DFT results

compound; symmetry; system; method; remark; result
Rb2NaRhF6; Fm-3m; on the lattice of K2NaRhF6; vdW-DF-cx; doubtful; hole effective mass m_h* harmonically averaged over directions 6.329 m0
monoclinic Ge₈SSe₅Te₂; Pm; -; GLLB-SC; -; hole effective mass m_h* harmonically averaged over directions 0.463 m0
tetragonal MgZn₂S₂Se; I-4m2; -; PBEsol; -; "hole effective mass m_h* harmonically averaged over directions 0.409 m0; Voigt–Reuss–Hill shear modulus 26.06 GPa; aggregate Young's modulus Y (VRH) 69.19 GPa; elastic modulus C11 111.6 GPa; elastic modulus C12 33.42 GPa"
trigonal GeSi₃; P3m1; -1.6% biaxial strain in the (0001) plane; AM05; doubtful: the gap is so narrow that the bands may be inverted; hole effective mass m_h* harmonically averaged over directions 0.214 m0